Computed values

Ag2 Te4 W1 (I4̄2m); r2SCAN+rVV10; unit cell volume (Z = 2) 436.4 Å³; volume per atom 31.17 Å³
Mg2Pt (C2/c); r2SCAN+SOC; unit cell volume 200.2 Å³; number of formula units Z 4; volume per atom 16.69 Å³
Hg1 S2 Zn1 (Pna2₁); optB88-vdW; cell volume 375.6 Å³; number of atoms in the cell 16
Ga4 Ge2 La2 Ni1 (I4/mmm); GGA-PBEsol; unit-cell volume (18 atoms) 358.5 Å³
H6 Mg2 Pb1 (P3̄1m); HSE; conventional cell volume (9 atoms) 113.8 Å³
Al7 P2 Sb5 (R3m); r²SCAN; unit cell volume (hexagonal axes, 42 atoms) 1124 Å³
Ag1 Ba12 Lu23 O48 (Pm); r²SCAN; cell volume V 1258 Å³; number of formula units Z 1
Ca1 H6 Lu1 Na1 (P6̄); r²SCAN; unit cell volume 96.75 Å³; number of formula units Z 1
pseudocubic tricarbon tetranitride (P4̄3m); r²SCAN; unit cell volume (Z = 1) 40.67 Å³
Cu1 Rh1 Ti6 (I4/mmm); r²SCAN; cell volume V 251.3 Å³; number of atoms in the cell 16; volume per atom 15.70 Å³
F6 Li1 Rb2 Sc1 (Fm3̄m); N12; unit-cell volume 569.9 Å³; number of formula units Z 4
magnesium fluorotitanate (MgTiF₆) (C2/m); GGA-PBEsol; volume of the conventional unit cell 228.3 Å³; number of formula units Z 2